Simulation summary

crystal, symmetry, theory, remark, theoretical energy gap [eV]
Mg2Zn3S2Te3, R3m, GW (G0W0@r2SCAN), -, 1.92
C5H8O3S2, #14, r2SCAN+rVV10, -, 3.18
Ti2VGa, #131, r2SCAN meta-GGA, -, 0.00
BaLaPd2, #123, HSE06 hybrid DFT, -, 0.00
ZnMo2O4, #2, HSE06 hybrid DFT, -, 1.06
La3ZnZrSe7, #173, r2SCAN meta-GGA, -, 0.00
MgAu6Ge2, #12, HSE06 hybrid DFT, -, 0.00
Ti5Ta5Si6, #38, r2SCAN meta-GGA, -, 0.00
RbSmO2, #166, GW (G0W0@r2SCAN), 4f levels left out, 5.71
KNa2AgBr4, #63, HSE06 hybrid DFT, -, 4.15
Al2VCl8, #15, HSE06 hybrid DFT, -, 4.62
Li3Al2GaO6, #8, GW (G0W0@HSE06), -, 4.54